Ni10ZnP3 in No. 164 | r2SCAN meta-GGA | reflectance (450 nm): 46 % | reflectance (550 nm): 53 % | reflectance (633 nm): 58 % | reflectance (650 nm): 58 %
Y4GaGeTe2 in No. 10 | r2SCAN+rVV10 | reflectance (450 nm): 33 % | reflectance (550 nm): 32 % | reflectance (633 nm): 33 % | reflectance (650 nm): 34 %